MACE-MPA-0 (machine-learned potential) gives the Pd-Ni compound Pd₄Ni₃ (R3̄m) a unit cell volume (hexagonal axes, Z = 3) of 287.0 Å³ and a volume per atom of 13.67 Å³.
DFT-r2SCAN predicts that O₄SiV₂ (Pmma) has a unit cell volume (Z = 10) of 697.2 Å³ and a volume per atom of 9.960 Å³.
revTPSS gives the Ti-Cu-Ag compound Ti₄CuAg (P4/mmm) a unit cell volume (6 atoms) of 95.04 Å³ and a volume per atom of 15.84 Å³.
rev-vdW-DF2 gives CN₂Ta₂Ti (Amm2) a unit cell volume (12 atoms) of 136.6 Å³ and a volume per atom of 11.38 Å³.
DFT-r2SCAN predicts that Au2InGaO4 (P-6m2) has a unit cell volume of 213.5 Å³ and a number of formula units Z of 2.
HSE06+D3 gives nadorite (ClO₂PbSb) a unit cell volume (Z = 4) of 361.2 Å³.
HISS gives Hf₃NbGa₂N₂ (hafnium niobium gallium nitride) (P3m1) a unit cell volume of 119.3 Å³, a number of atoms in the cell of 8 and a volume per atom of 14.92 Å³.
rigid-ion Morse (force field) predicts that O₄SiSn (Ima2) has a unit cell volume of 603.5 Å³, a number of atoms in the cell of 24 and a volume per atom of 25.15 Å³.
DFT-PBEsol gives PtGe (platinum germanide) (P4/nmm) a unit cell volume (Z = 2) of 62.97 Å³.
AM05 gives the Ba-Al-Zn compound Ba₃Al₂Zn (P4/mmm) a unit cell volume (Z = 1) of 196.5 Å³ and a volume per atom of 32.75 Å³.
MACE-MPA-0 (machine-learned potential) predicts that LuOSbZn (P4/nmm) (remark: doubtful: it relaxed to a cell whose proportions differ from the given one's by over 8%) has a unit cell volume (Z = 2) of 154.6 Å³.
DFT (LDA) predicts that CsAlSi (cesium aluminum silicide) (P6₃/mmc) has a unit cell volume of 184.2 Å³ and a number of atoms in the cell of 6.
rVV10 predicts that SSe₅Sn₃ (P3m1) has a unit cell volume (9 atoms) of 238.0 Å³ and a volume per atom of 26.44 Å³.
rSCAN predicts that HfSi3O8 (Cmmm) has a unit cell volume of 213.2 Å³ and a number of formula units Z of 2.
DFT-PBE predicts that Ge₄Si₃Ta (P4̄3m) has a unit cell volume of 186.2 Å³ and a number of formula units Z of 1.
DFT-PBE gives In₄AlSb₅ (indium aluminum antimonide) (Imm2) a unit cell volume (20 atoms) of 702.4 Å³.
r2SCAN+D3 predicts that sulvanite Cu3NbSe4 (P-43m) has a unit cell volume (Z = 1) of 175.8 Å³.
SevenNet-l3i5 (machine-learned potential) predicts that Zr8Ir3Rh3Co2 (Cm) has a unit cell volume (32 atoms) of 580.1 Å³.
r2SCAN+rVV10 predicts that the K-Ag-Sn compound KAgSn (Pnma) has a unit cell volume (12 atoms) of 322.4 Å³.
DFT-r2SCAN predicts that the Ca-Ni-Sn compound CaNi₂Sn (Pmma) has a unit cell volume (Z = 2) of 145.5 Å³.
rev-vdW-DF2 predicts that BFS (Amm2) (remark: doubtful: two programs disagree under rev-vdW-DF2) has a unit cell volume (6 atoms) of 104.5 Å³.
DFT-PBEsol gives CN₄Ti₄V (Immm) a unit cell volume (20 atoms) of 184.2 Å³.
r2SCAN+rVV10 gives AcSeTe (Immm) a unit cell volume (12 atoms) of 409.8 Å³ and a volume per atom of 34.15 Å³.
DFT-PBE gives S (Pm3̄m) a unit cell volume (1 atom) of 17.12 Å³.